Ag2SiTe2Se (Cmc21) by r2SCAN+rVV10 and r2SCAN → strongest Raman line 171 cm-1, strongest Raman line percent of area 29, strongest Raman line efficiency 11000 ×10⁻⁹ per cm per sr, total Raman efficiency 36000 ×10⁻⁹ per cm per sr, mean electronic permittivity 9.71
ZnAlPS (R3m) by DFT (r2SCAN) → strongest Raman line 245 cm-1, strongest Raman line percent of area 32, strongest Raman line efficiency 69 ×10⁻⁹ per cm per sr, total Raman efficiency 220 ×10⁻⁹ per cm per sr, mean electronic permittivity 6.34
BaIn2La2O7 (P4_2/mnm) by DFT (r2SCAN) → strongest Raman line 63 cm-1, strongest Raman line percent of area 17, strongest Raman line efficiency 83 ×10⁻⁹ per cm per sr, total Raman efficiency 480 ×10⁻⁹ per cm per sr, mean electronic permittivity 4.33
BaMgO7Te2 (Ama2) by DFT (r2SCAN) → strongest Raman line 803 cm-1, strongest Raman line percent of area 15, strongest Raman line efficiency 140 ×10⁻⁹ per cm per sr, total Raman efficiency 940 ×10⁻⁹ per cm per sr, mean electronic permittivity 3.76
HNdO (P4/nmm) by DFT (r2SCAN) → strongest Raman line 1048 cm-1, strongest Raman line percent of area 27, strongest Raman line efficiency 190 ×10⁻⁹ per cm per sr, total Raman efficiency 710 ×10⁻⁹ per cm per sr, mean electronic permittivity 4.59
CaMg2Sb2 (P-3m1) by r2SCAN+rVV10 and r2SCAN → strongest Raman line 124 cm-1, strongest Raman line percent of area 44, strongest Raman line efficiency 1600 ×10⁻⁹ per cm per sr, total Raman efficiency 3700 ×10⁻⁹ per cm per sr, mean electronic permittivity 8.91
GaNbO4 (Pnc2) by DFT (r2SCAN) → strongest Raman line 451 cm-1, strongest Raman line percent of area 25, strongest Raman line efficiency 290 ×10⁻⁹ per cm per sr, total Raman efficiency 1200 ×10⁻⁹ per cm per sr, mean electronic permittivity 5.06